According to DFT (r2SCAN), Ba3CaF8 (I4/mmm) has a vibrational entropy at 50 K of 30 J/(mol K), a vibrational entropy at 100 K of 109 J/(mol K), a vibrational entropy at 200 K of 256 J/(mol K), a vibrational entropy at 298 K of 361 J/(mol K), a vibrational entropy at 600 K of 562 J/(mol K) and a vibrational entropy at 1000 K of 713 J/(mol K).